{"compound": "C8H16Au2N8Zn", "space_group": "C2/m", "method": "r²SCAN+rVV10", "convex hull distance ΔE_hull [meV atom⁻¹]": 156, "energy of cohesion [eV per atom]": 4.29, "density ρ [g/cm3]": 3.18, "heat of formation with spin-orbit effects included [eV per atom]": -0.094}
{"compound": "Cr(110) on TiO2-ended SrTiO3(001) (cubic perovskite structure)", "method": "r²SCAN+rVV10", "remark": "this method failed a lab check: a work of adhesion's change between two substrates", "work of separation (WoS) [J/m²]": 1.91, "work of adhesion (limited to the metal's work of cohesion) [J/m²]": 1.91, "wetting angle [deg]": 113}